PET-OMAD-S (machine-learned potential) gives Cu3Au-type PtCu3 a lowest optical-branch frequency at the BZ center (negative for an imaginary mode) of 134.4 cm⁻¹, a directionally averaged linear coefficient of thermal expansion (CTE) at 300 K of 13.64 ×10⁻⁶ K⁻¹, a Grüneisen coefficient at a temperature of 300 K of 2.365, a C_p at 300 K of 97.64 J/(mol K) and an entropy (298.15 K) of 139.64 J/(mol K). r²SCAN predicts that P2 V1 (space group C2/m) has a lowest optical-branch frequency at the BZ center (negative for an imaginary mode) of 224.6 cm⁻¹, a directionally averaged linear coefficient of thermal expansion (CTE) at 300 K of 6.889 ×10⁻⁶ K⁻¹, a Grüneisen coefficient at a temperature of 300 K of 1.293, a C_p at 300 K of 63.06 J/(mol K) and an entropy (298.15 K) of 55.95 J/(mol K). PET-OMAD-S (machine-learned potential) gives Ge3C (space group R3m) a lowest optical-branch frequency at the BZ center (negative for an imaginary mode) of 80.52 cm⁻¹, a directionally averaged linear coefficient of thermal expansion (CTE) at 300 K of 6.934 ×10⁻⁶ K⁻¹, a linear thermal expansion coefficient perpendicular to the c axis at 300 K of 11.92 ×10⁻⁶ K⁻¹, a linear thermal expansivity along c at 300 K of -3.036 ×10⁻⁶ K⁻¹, a Grüneisen coefficient at a temperature of 300 K of 0.946 and a C_p at 300 K of 84.48 J/(mol K). PET-OMAD-S (machine-learned potential) gives Co3 Ir1 Si4 (space group R3) a lowest optical-branch frequency at the BZ center (negative for an imaginary mode) of 134.3 cm⁻¹, a directionally averaged linear coefficient of thermal expansion (CTE) at 300 K of 9.065 ×10⁻⁶ K⁻¹, a linear thermal expansion coefficient perpendicular to the c axis at 300 K of 9.405 ×10⁻⁶ K⁻¹, a linear thermal expansivity along c at 300 K of 8.387 ×10⁻⁶ K⁻¹, a Grüneisen coefficient at a temperature of 300 K of 1.992 and a C_p at 300 K of 175.84 J/(mol K).